Calculated properties

compound; space group; case; theory; calculated band gap [eV]
hexagonal Zr3Pd2NiAl3 intermetallic; P-62m; -; HSE06; 0.00
AlB3N4; Pm; -1.5% uniaxial strain along [001], other dimensions held; LDA; 2.77